DFT results

calcium pyrovanadate (Ca₂V₂O₇) in C2/m, Oᵢ center by r2SCAN with HSE06 band edges -> ZPL energy for electron capture by the -1 charge state 1.80 eV, Franck-Condon shift dFC for capture of an electron by a center of charge -1 1.23 eV, ⟨ħω⟩ (e⁻ capture, initial q = -1) 67 meV, lower bound on the Huang–Rhys factor S for electron capture in charge state -1 18.4, classical barrier for nonradiative electron capture in the -1 charge state 0.07 eV
BeCN₂ in I4̄2d, Va_Be center by r2SCAN with HSE06 band edges -> ZPL energy for electron capture by the -1 charge state 3.41 eV, Franck-Condon shift dFC for capture of an electron by a center of charge -1 0.71 eV, ⟨ħω⟩ (e⁻ capture, initial q = -1) 97 meV, lower bound on the Huang–Rhys factor S for electron capture in charge state -1 7.3, classical barrier for nonradiative electron capture in the -1 charge state 2.59 eV, Eem (radiative e⁻ capture, initial charge -1) 2.70 eV
Zn₂GeSiP₄ in I4̄, Sb_Ge center by r2SCAN with HSE06 band edges -> E_ZPL (hole capture, initial charge 0) 1.51 eV, reorganization energy for hole capture by the q = 0 defect 0.24 eV, ⟨ħω⟩ (h⁺ capture, initial q = 0) 34 meV, HR factor S, lower limit (h⁺ capture, charge state 0) 7.0, classical barrier for nonradiative hole capture in charge state 0 1.70 eV, PL band maximum ħω_max for radiative capture of a VBM hole in charge state 0 1.28 eV
orthorhombic ZnSiN2 in Pna21, Li on Zn's site by r2SCAN with HSE06 band edges (remark: further charges may be stable) -> ZPL energy for electron capture by the 0 charge state 4.06 eV, Franck-Condon shift dFC for capture of an electron by a center of charge 0 0.74 eV, ⟨ħω⟩ (e⁻ capture, initial q = 0) 74 meV, lower bound on the Huang–Rhys factor S for electron capture in charge state 0 10.0, classical barrier for nonradiative electron capture in the 0 charge state 3.71 eV, Eem (radiative e⁻ capture, initial charge 0) 3.32 eV
Ti₂SnO₆ in P3̄1m, Al_Ti center by r2SCAN with HSE06 band edges (remark: further charges may be stable) -> ZPL energy for electron capture by the 0 charge state 2.62 eV, Franck-Condon shift dFC for capture of an electron by a center of charge 0 1.08 eV, ⟨ħω⟩ (e⁻ capture, initial q = 0) 56 meV, lower bound on the Huang–Rhys factor S for electron capture in charge state 0 19.3, classical barrier for nonradiative electron capture in the 0 charge state 0.56 eV, Eem (radiative e⁻ capture, initial charge 0) 1.55 eV
low quartz (silica), B_Si center by r2SCAN with HSE06 band edges (remark: further charges may be stable) -> ZPL energy for electron capture by the 0 charge state 4.86 eV, Franck-Condon shift dFC for capture of an electron by a center of charge 0 1.53 eV, ⟨ħω⟩ (e⁻ capture, initial q = 0) 103 meV, lower bound on the Huang–Rhys factor S for electron capture in charge state 0 14.9, classical barrier for nonradiative electron capture in the 0 charge state 1.80 eV, Eem (radiative e⁻ capture, initial charge 0) 3.32 eV
Cu₂ZnGeTe₄ in I4̄, Ge_Zn center by r2SCAN+rVV10 with HSE06 band edges (remark: further charges may be stable) -> ZPL energy for electron capture by the +2 charge state 0.29 eV, Franck-Condon shift dFC for capture of an electron by a center of charge +2 0.11 eV, ⟨ħω⟩ (e⁻ capture, initial q = +2) 16 meV, lower bound on the Huang–Rhys factor S for electron capture in charge state +2 7.0, classical barrier for nonradiative electron capture in the +2 charge state 0.07 eV, Eem (radiative e⁻ capture, initial charge +2) 0.18 eV
ilmenite-type lithium niobate in R3̄, Va_O center by r2SCAN with HSE06 band edges (remark: further charges may be stable) -> E_ZPL (hole capture, initial charge +1) 3.81 eV, reorganization energy for hole capture by the q = +1 defect 1.44 eV, ⟨ħω⟩ (h⁺ capture, initial q = +1) 52 meV, HR factor S, lower limit (h⁺ capture, charge state +1) 27.5
yttrium scandate (YScO₃) in Ibca, Mg_Sc center, on the 8b lattice site at 0.25, 0.25, 0.25 by r2SCAN with HSE06 band edges -> ZPL energy for electron capture by the 0 charge state 4.60 eV, Franck-Condon shift dFC for capture of an electron by a center of charge 0 1.15 eV, ⟨ħω⟩ (e⁻ capture, initial q = 0) 55 meV, lower bound on the Huang–Rhys factor S for electron capture in charge state 0 21.1, classical barrier for nonradiative electron capture in the 0 charge state 2.58 eV, Eem (radiative e⁻ capture, initial charge 0) 3.45 eV
BaYAgTe₃ in Cmcm, Co_Y center by r2SCAN+rVV10 with HSE06 band edges (remark: further charges may be stable) -> E_ZPL (hole capture, initial charge -2) 1.00 eV, reorganization energy for hole capture by the q = -2 defect 0.43 eV, ⟨ħω⟩ (h⁺ capture, initial q = -2) 11 meV, HR factor S, lower limit (h⁺ capture, charge state -2) 38.8, classical barrier for nonradiative hole capture in charge state -2 0.19 eV, PL band maximum ħω_max for radiative capture of a VBM hole in charge state -2 0.57 eV
BiAsO4 in P21/c, Sn on Bi's site by r2SCAN with HSE06 band edges -> ZPL energy for electron capture by the 0 charge state 2.48 eV, Franck-Condon shift dFC for capture of an electron by a center of charge 0 1.20 eV, ⟨ħω⟩ (e⁻ capture, initial q = 0) 49 meV, lower bound on the Huang–Rhys factor S for electron capture in charge state 0 24.5, classical barrier for nonradiative electron capture in the 0 charge state 0.34 eV, Eem (radiative e⁻ capture, initial charge 0) 1.27 eV
topaz-type Al₂GeO₄F₂, Mg_Al center by r2SCAN with HSE06 band edges (remark: further charges may be stable) -> ZPL energy for electron capture by the 0 charge state 4.54 eV, Franck-Condon shift dFC for capture of an electron by a center of charge 0 1.46 eV, ⟨ħω⟩ (e⁻ capture, initial q = 0) 66 meV, lower bound on the Huang–Rhys factor S for electron capture in charge state 0 22.0, classical barrier for nonradiative electron capture in the 0 charge state 1.62 eV, Eem (radiative e⁻ capture, initial charge 0) 3.08 eV
sodium triselenide (Na₂Se₃) in Pnma, I_Se center, multiplicity 4, Wyckoff letter c, fractional position 0.02, 0.25, 0.65 by r2SCAN with HSE06 band edges (remark: further charges may be stable) -> ZPL energy for electron capture by the +1 charge state 0.84 eV, classical barrier for nonradiative electron capture in the +1 charge state 0.02 eV
Ba₂InO₃F in P4/nmm, Mg_In center by r2SCAN with HSE06 band edges (remark: further charges may be stable) -> ZPL energy for electron capture by the 0 charge state 2.87 eV, Franck-Condon shift dFC for capture of an electron by a center of charge 0 0.93 eV, ⟨ħω⟩ (e⁻ capture, initial q = 0) 40 meV, lower bound on the Huang–Rhys factor S for electron capture in charge state 0 23.4, classical barrier for nonradiative electron capture in the 0 charge state 1.01 eV, Eem (radiative e⁻ capture, initial charge 0) 1.94 eV
β-strontium orthosilicate in P2₁/c, C_O center, Wyck. 4e, frac. coords [0.35, 0.23, 0.82] by HSE (remark: further charges may be stable) -> E_ZPL (hole capture, initial charge -1) 3.54 eV, reorganization energy for hole capture by the q = -1 defect 1.11 eV, ⟨ħω⟩ (h⁺ capture, initial q = -1) 65 meV, HR factor S, lower limit (h⁺ capture, charge state -1) 17.2, classical barrier for nonradiative hole capture in charge state -1 1.32 eV, PL band maximum ħω_max for radiative capture of a VBM hole in charge state -1 2.42 eV
BaW₂TeO₉ in P2₁, La_Ba center by r2SCAN with HSE06 band edges (remark: further charges may be stable) -> E_ZPL (hole capture, initial charge 0) 3.64 eV, reorganization energy for hole capture by the q = 0 defect 0.97 eV, ⟨ħω⟩ (h⁺ capture, initial q = 0) 73 meV, classical barrier for nonradiative hole capture in charge state 0 1.86 eV, PL band maximum ħω_max for radiative capture of a VBM hole in charge state 0 2.68 eV, emission FWHM at 300 K for hole capture in charge state 0 0.66 eV
KH₃Se₂O₈ in P2₁/c, Va_H center, Wyck. 4e, frac. coords [0.23, 0.57, 0.5] by r2SCAN with HSE06 band edges -> ZPL energy for electron capture by the 0 charge state 4.19 eV, Franck-Condon shift dFC for capture of an electron by a center of charge 0 2.13 eV, ⟨ħω⟩ (e⁻ capture, initial q = 0) 83 meV, classical barrier for nonradiative electron capture in the 0 charge state 0.50 eV, Eem (radiative e⁻ capture, initial charge 0) 2.06 eV, full width at half maximum of the emission band at 300 K for electron capture at charge 0 1.03 eV
MgHgCd₂S₄ in I4̄2m, Va_Cd center by r2SCAN+rVV10 with HSE06 band edges -> E_ZPL (hole capture, initial charge +1) 1.13 eV, reorganization energy for hole capture by the q = +1 defect 1.56 eV
Ca₂TiSnSi₂O₁₀ in P1̄, Sb_Sn center by r2SCAN with HSE06 band edges -> E_ZPL (hole capture, initial charge 0) 3.87 eV, reorganization energy for hole capture by the q = 0 defect 0.99 eV, ⟨ħω⟩ (h⁺ capture, initial q = 0) 83 meV, HR factor S, lower limit (h⁺ capture, charge state 0) 11.9, classical barrier for nonradiative hole capture in charge state 0 2.07 eV, PL band maximum ħω_max for radiative capture of a VBM hole in charge state 0 2.87 eV
Ge(SeO3)2 in Pa-3, F on O's site by r2SCAN with HSE06 band edges -> E_ZPL (hole capture, initial charge 0) 2.70 eV, reorganization energy for hole capture by the q = 0 defect 1.37 eV, ⟨ħω⟩ (h⁺ capture, initial q = 0) 53 meV, HR factor S, lower limit (h⁺ capture, charge state 0) 25.7, classical barrier for nonradiative hole capture in charge state 0 0.32 eV, PL band maximum ħω_max for radiative capture of a VBM hole in charge state 0 1.33 eV
cesium lithium sulfate (CsLiSO₄) in Pnma, Va_Cs center by r2SCAN with HSE06 band edges (remark: further charges may be stable; The perfect crystal gains by a distortion that a defect or a carrier set off in another calculation, so it is probably unstable at 0 K, and these numbers are for the undistorted form) -> ZPL energy for electron capture by the 0 charge state 5.42 eV, Franck-Condon shift dFC for capture of an electron by a center of charge 0 1.62 eV, ⟨ħω⟩ (e⁻ capture, initial q = 0) 80 meV, classical barrier for nonradiative electron capture in the 0 charge state 2.24 eV, Eem (radiative e⁻ capture, initial charge 0) 3.80 eV, full width at half maximum of the emission band at 300 K for electron capture at charge 0 0.89 eV
Li₆Ho(BO₃)₃ in P2₁/c, Va_Li center, Wyck. 4e, frac. coords [0.43, 0.0, 0.32] by r2SCAN with HSE06 band edges (remark: further charges may be stable) -> ZPL energy for electron capture by the 0 charge state 4.97 eV, Franck-Condon shift dFC for capture of an electron by a center of charge 0 1.67 eV, ⟨ħω⟩ (e⁻ capture, initial q = 0) 90 meV, lower bound on the Huang–Rhys factor S for electron capture in charge state 0 18.5, classical barrier for nonradiative electron capture in the 0 charge state 1.64 eV, Eem (radiative e⁻ capture, initial charge 0) 3.31 eV
Al₄Sb₃As in P4̄3m, As_Al center by r2SCAN+rVV10 with HSE06 band edges -> ZPL energy for electron capture by the +1 charge state 0.80 eV, Franck-Condon shift dFC for capture of an electron by a center of charge +1 0.13 eV, ⟨ħω⟩ (e⁻ capture, initial q = +1) 26 meV, lower bound on the Huang–Rhys factor S for electron capture in charge state +1 5.0, classical barrier for nonradiative electron capture in the +1 charge state 0.88 eV, Eem (radiative e⁻ capture, initial charge +1) 0.67 eV
TlCuThSe₃ in Cmcm, F_Se center, on the 8f position with (x, y, z) = (0, 0.37, 0.57) by r2SCAN+rVV10 with HSE06 band edges -> E_ZPL (hole capture, initial charge -1) 1.72 eV, reorganization energy for hole capture by the q = -1 defect 0.57 eV, ⟨ħω⟩ (h⁺ capture, initial q = -1) 15 meV, HR factor S, lower limit (h⁺ capture, charge state -1) 37.1, classical barrier for nonradiative hole capture in charge state -1 0.58 eV, PL band maximum ħω_max for radiative capture of a VBM hole in charge state -1 1.15 eV
zinc-blende magnesium telluride, Sc_Mg center by r2SCAN+rVV10 with HSE06 band edges -> E_ZPL (hole capture, initial charge 0) 2.46 eV, reorganization energy for hole capture by the q = 0 defect 0.30 eV, ⟨ħω⟩ (h⁺ capture, initial q = 0) 25 meV, HR factor S, lower limit (h⁺ capture, charge state 0) 12.1, classical barrier for nonradiative hole capture in charge state 0 3.83 eV, PL band maximum ħω_max for radiative capture of a VBM hole in charge state 0 2.16 eV
alpha-potassium bifluoride, Cuᵢ center by r2SCAN with HSE06 band edges -> ZPL energy for electron capture by the +2 charge state 5.92 eV, Franck-Condon shift dFC for capture of an electron by a center of charge +2 2.42 eV, ⟨ħω⟩ (e⁻ capture, initial q = +2) 105 meV, classical barrier for nonradiative electron capture in the +2 charge state 1.27 eV, Eem (radiative e⁻ capture, initial charge +2) 3.51 eV, full width at half maximum of the emission band at 300 K for electron capture at charge +2 1.21 eV
Bi3Ga5O12 in Ia-3d, N on O's site by r2SCAN with HSE06 band edges -> ZPL energy for electron capture by the 0 charge state 3.34 eV, Franck-Condon shift dFC for capture of an electron by a center of charge 0 0.81 eV, ⟨ħω⟩ (e⁻ capture, initial q = 0) 50 meV, lower bound on the Huang–Rhys factor S for electron capture in charge state 0 16.2, classical barrier for nonradiative electron capture in the 0 charge state 1.96 eV, Eem (radiative e⁻ capture, initial charge 0) 2.52 eV
Mg₂SeS in P3m1, Va_Mg center, at (0, 0, 0), Wyckoff 1a by r2SCAN with HSE06 band edges -> ZPL energy for electron capture by the -1 charge state 1.71 eV, Franck-Condon shift dFC for capture of an electron by a center of charge -1 0.55 eV, ⟨ħω⟩ (e⁻ capture, initial q = -1) 35 meV, lower bound on the Huang–Rhys factor S for electron capture in charge state -1 16.0, classical barrier for nonradiative electron capture in the -1 charge state 0.61 eV, Eem (radiative e⁻ capture, initial charge -1) 1.16 eV
zirconia (ZrO₂) in P4₂/nmc, Moᵢ center by HSE -> ZPL energy for electron capture by the +3 charge state 3.07 eV, Franck-Condon shift dFC for capture of an electron by a center of charge +3 0.88 eV, ⟨ħω⟩ (e⁻ capture, initial q = +3) 65 meV, lower bound on the Huang–Rhys factor S for electron capture in charge state +3 13.4, classical barrier for nonradiative electron capture in the +3 charge state 1.37 eV, Eem (radiative e⁻ capture, initial charge +3) 2.19 eV
barium copper sulfur fluoride (BaCuSF) in P4/nmm, Va_S center by r2SCAN with HSE06 band edges (remark: further charges may be stable) -> ZPL energy for electron capture by the +2 charge state 1.67 eV, Franck-Condon shift dFC for capture of an electron by a center of charge +2 0.56 eV, ⟨ħω⟩ (e⁻ capture, initial q = +2) 20 meV, lower bound on the Huang–Rhys factor S for electron capture in charge state +2 27.9, classical barrier for nonradiative electron capture in the +2 charge state 0.56 eV, Eem (radiative e⁻ capture, initial charge +2) 1.12 eV
MgGeTeO₆ in P3̄1c, Va_Mg center by r2SCAN with HSE06 band edges -> ZPL energy for electron capture by the -1 charge state 3.00 eV, Franck-Condon shift dFC for capture of an electron by a center of charge -1 1.26 eV, ⟨ħω⟩ (e⁻ capture, initial q = -1) 68 meV, lower bound on the Huang–Rhys factor S for electron capture in charge state -1 18.5, classical barrier for nonradiative electron capture in the -1 charge state 0.60 eV, Eem (radiative e⁻ capture, initial charge -1) 1.74 eV
Hf₂ON₂ in I4/mmm, Oᵢ center by r2SCAN with HSE06 band edges (remark: further charges may be stable) -> E_ZPL (hole capture, initial charge -2) 1.56 eV, reorganization energy for hole capture by the q = -2 defect 0.95 eV, ⟨ħω⟩ (h⁺ capture, initial q = -2) 20 meV, HR factor S, lower limit (h⁺ capture, charge state -2) 48.4, classical barrier for nonradiative hole capture in charge state -2 0.10 eV, PL band maximum ħω_max for radiative capture of a VBM hole in charge state -2 0.61 eV